Within r2SCAN+rVV10 and r2SCAN, Ag2GeTe2S [No. 36] is found to have a largest shear thickness coupling k2 of 1.0 %, a largest clamped film e31f of 0.14 C/m² and a largest harvesting figure of 0.1 GPa.
beta-MnS [F-43m] was studied in r2SCAN and HSE06, where its largest shear thickness coupling k2 equals 1.1 %, its largest clamped film e31f equals 0.15 C/m² and its largest harvesting figure equals 0.33 GPa.
Cu2HgSiTe2S2 [No. 5] was studied in r²SCAN, where its largest shear thickness coupling k2 equals 1.7 %, its largest clamped film e31f equals 0.37 C/m² and its largest harvesting figure equals 1.0 GPa.
Within r2SCAN+rVV10 and r2SCAN, BaZnOTe [P63mc] is found to have a largest shear thickness coupling k2 of 2.6 %, a largest clamped film e31f of 0.34 C/m² and a largest harvesting figure of 1.4 GPa.
Zn3Al2SeS5 [No. 146] was studied in r²SCAN, where its largest shear thickness coupling k2 equals 0.9 %, its largest clamped film e31f equals 0.20 C/m² and its largest harvesting figure equals 0.56 GPa.
Cu(C4H4N2)(SCN) [No. 4] was studied in r2SCAN+rVV10 and r2SCAN, where its largest shear thickness coupling k2 equals 4.7 %, its largest clamped film e31f equals 0.12 C/m² and its largest harvesting figure equals 0.37 GPa.
Within r²SCAN, half-Heusler ErAuSn [No. 216] is found to have a largest shear thickness coupling k2 of 1.5 %, a largest clamped film e31f of 0.40 C/m² and a largest harvesting figure of 0.88 GPa.
Within r2SCAN+U and HSE06, Ni2FeGeO6 [P1] is found to have a largest shear thickness coupling k2 of 10.8 %, a largest clamped film e31f of 1.30 C/m² and a largest harvesting figure of 13.2 GPa.